Compound & Symmetry & Theory & Valence spin splitting [meV] & Valence spin splitting coefficient α [eV Å] & Conduction spin splitting [meV] & Conduction spin splitting coefficient α [eV Å] \\
\hline
Cs3TlNp2O9 & P-3m1 & r2SCAN with spin–orbit coupling & 0.00 & 0.00 & 0.00 & 0.00 \\
triclinic C$_6$H$_{13}$Cl$_2$NO$_2$PtS & P$\bar{1}$, No. 2 & r2SCAN with spin–orbit coupling & 0.00 & 0.00 & 0.00 & 0.00 \\
orthorhombic InCuY$_2$Se$_4$ & Cmcm, No. 63 & r2SCAN with spin–orbit coupling & 0.00 & 0.00 & 0.00 & 0.00 \\
tetragonal LiOH & P4/nmm, No. 129 & r2SCAN with spin–orbit coupling & 0.00 & 0.00 & 0.00 & 0.00 \\